{"formula": "Ba2RhAuN", "sg": "#123", "xc": "r2SCAN+rVV10", "Re ε_r at 633 nm wavelength": 0.48, "dielectric loss factor ε″ at 633 nm wavelength": 9.7}
{"formula": "PdGeO4", "sg": "#12", "case": "Ge vacancy defect", "xc": "r2SCAN+rVV10 with HSE06 band edges", "double donor level (+2/+1) above E_v [eV]": 0.21, "double donor level (+2/+1) below E_c [eV]": 2.90, "donor level (+1/0) above E_v [eV]": 0.82, "donor level (+1/0) below E_c [eV]": 2.29, "acceptor level (0/-1) above E_v [eV]": 1.86, "acceptor level (0/-1) below E_c [eV]": 1.25}
{"formula": "RaNb2O6", "sg": "#14", "case": "(001) face, alternative termination", "xc": "r2SCAN", "E_surf [J m⁻²]": 1.2}
{"formula": "In3BO3", "sg": "#176", "xc": "PBEsol", "cell volume per atom [A^3/atom]": 17}